formula; space group; system; theory; optimal orientation-averaged p-type S²σ from a model fitted to full e-ph matrix elements [μW/(cm K²)]
AlSb; F-43m; carriers: holes; a model fitted to full electron-phonon transport (PBEsol, on bands fitted to HSE06's, with spin-orbit coupling); 25
BaCaBr4; P2/c, monoclinic; -; a model fitted to full electron-phonon transport (PBEsol, on bands fitted to HSE06's, with spin-orbit coupling); 0.8
NaAsS2; P2_1/c, monoclinic; -; a model fitted to full electron-phonon transport (PBEsol, on bands fitted to HSE06's, with spin-orbit coupling); 3.7